{"compound": "LiNaCs2S2", "space_group": "P-4m2", "method": "PET-OMat-S (machine-learned potential)", "lowest optical phonon at the zone centre (negative if imaginary) [cm⁻¹]": 50.81}